Calculated properties

GaN, Cu replacing Ga (Cu_Ga) / hybrid DFT (HSE06) / zero-phonon line for electron capture in charge state 0: 2.08 eV / lattice relaxation energy for electron capture by the 0 charge state: 0.41 eV / average vibrational quantum for electron capture by a centre of charge 0: 67 meV / lower limit of the Huang-Rhys parameter for electron capture at q = 0: 6.1 / classical nonradiative multiphonon (NMP) barrier for electron capture in charge state 0: 1.70 eV / peak emission energy Eem for electron capture at charge 0 (if radiative): 1.67 eV
γ-GaSe (R3m), Br on Se's site, site 3a at 0 0 0.29 / r2SCAN+rVV10 with HSE06 band edges / 0–0 transition energy for hole capture starting from charge state 0: 1.21 eV / Franck–Condon relaxation energy on hole trapping by the 0 charge state: 0.73 eV / average phonon energy for hole capture in charge state 0: 16 meV / lower limit of the Huang-Rhys parameter for hole capture at q = 0: 46.8 / classical barrier for nonradiative hole capture in charge state 0: 0.08 eV / free-to-bound emission peak (radiative hole capture, initial q = 0): 0.48 eV
tetragonal LaVO4 (I41/amd), Mo on V's site / r2SCAN with HSE06 band edges (remark: further charges may be stable) / 0–0 transition energy for hole capture starting from charge state 0: 3.61 eV / Franck–Condon relaxation energy on hole trapping by the 0 charge state: 1.13 eV / average phonon energy for hole capture in charge state 0: 85 meV / lower limit of the Huang-Rhys parameter for hole capture at q = 0: 13.4 / classical barrier for nonradiative hole capture in charge state 0: 1.35 eV / free-to-bound emission peak (radiative hole capture, initial q = 0): 2.47 eV
M'-TaLuO4 (P2/c, #13), interstitial Ta (Ta_i) / r2SCAN with HSE06 band edges / 0–0 transition energy for hole capture starting from charge state +4: 3.01 eV / Franck–Condon relaxation energy on hole trapping by the +4 charge state: 1.28 eV / average phonon energy for hole capture in charge state +4: 57 meV / lower limit of the Huang-Rhys parameter for hole capture at q = +4: 22.4 / free-to-bound emission peak (radiative hole capture, initial q = +4): 1.74 eV
scheelite-type MoBaO4 (I41/a, #88), interstitial O (O_i) / r2SCAN with HSE06 band edges / 0–0 transition energy for hole capture starting from charge state -1: 3.21 eV / Franck–Condon relaxation energy on hole trapping by the -1 charge state: 2.21 eV / free-to-bound emission peak (radiative hole capture, initial q = -1): 1.00 eV / PL band width W(300 K) for hole capture by the -1 state: 0.83 eV
TiNaCsO3 (Cmcm, #63), Ba replacing Cs (Ba_Cs) / r2SCAN with HSE06 band edges (remark: further charges may be stable) / 0–0 transition energy for hole capture starting from charge state 0: 4.17 eV / Franck–Condon relaxation energy on hole trapping by the 0 charge state: 0.95 eV / average phonon energy for hole capture in charge state 0: 71 meV / lower limit of the Huang-Rhys parameter for hole capture at q = 0: 13.3 / classical barrier for nonradiative hole capture in charge state 0: 2.74 eV / free-to-bound emission peak (radiative hole capture, initial q = 0): 3.22 eV
Pb5ZrTi4O15 (Cmm2), Eu on Pb's site, site 4e at 0 0.2 -0.01 / r2SCAN with HSE06 band edges / 0–0 transition energy for hole capture starting from charge state 0: 1.62 eV / Franck–Condon relaxation energy on hole trapping by the 0 charge state: 0.50 eV / average phonon energy for hole capture in charge state 0: 57 meV / lower limit of the Huang-Rhys parameter for hole capture at q = 0: 8.9 / classical barrier for nonradiative hole capture in charge state 0: 0.61 eV / free-to-bound emission peak (radiative hole capture, initial q = 0): 1.11 eV
Mg5ZnO6 (C2/m), Li on Mg's site, site 4g at 0 0.33 0 / r2SCAN with HSE06 band edges (remark: further charges may be stable) / zero-phonon line for electron capture in charge state 0: 4.38 eV / lattice relaxation energy for electron capture by the 0 charge state: 0.95 eV / average vibrational quantum for electron capture by a centre of charge 0: 72 meV / lower limit of the Huang-Rhys parameter for electron capture at q = 0: 13.1 / classical nonradiative multiphonon (NMP) barrier for electron capture in charge state 0: 3.09 eV / peak emission energy Eem for electron capture at charge 0 (if radiative): 3.43 eV